DFT results

PET-OMat-S (machine-learned potential) predicts that tetragonal NaBaAgGeS4 [I-4, No. 82] has a volume of the conventional unit cell of 401.1 Å³ and a number of atoms in the cell of 16.
r2SCAN predicts that orthorhombic Y2Ni2In [Immm, No. 71] has a unit-cell volume of 199.4 Å³ and a number of formula units Z of 2.
vdW-DF-cx gives trigonal Mg2Y3Al [P-3m1, No. 164] a volume of the unit cell of 152.3 Å³ and a number of formula units Z of 1.
PET-OMAD-S (machine-learned potential) predicts that monoclinic TeSe [C2, No. 5] has a volume of the unit cell of 333.5 Å³ and a number of atoms in the cell of 12.